Computed values

Within r2SCAN+rVV10, rhombohedral tungsten telluride W3Te4 (R-3) is found to have an incompressibility of 44 GPa.
Within r2SCAN+rVV10, monoclinic palladium vanadium telluride PdVTe4 (Cm) is found to have an incompressibility of 36 GPa.
orthorhombic lithium cadmium aluminum telluride LiCdAlTe3 (C222) was studied in r2SCAN+rVV10, where its incompressibility equals 36 GPa.
Within r2SCAN, NiIn5 (Pmma) is found to have an incompressibility of 60 GPa.
monoclinic tantalum niobium selenide TaNb3Se2 (C2/m) was studied in r2SCAN, where its incompressibility equals 132 GPa.
rhombohedral scandium titanium nitride Sc6Ti7N12 (R-3) was studied in r2SCAN, where its incompressibility equals 236 GPa.
cubic potassium tantalum niobium oxide K4Ta3NbO12 (Im-3m) was studied in SevenNet-0 (machine-learned potential), where its incompressibility equals 178 GPa.
Within r2SCAN, cubic platinum aluminum silicide Pt2Al3Si (Pn-3m) is found to have an incompressibility of 155 GPa.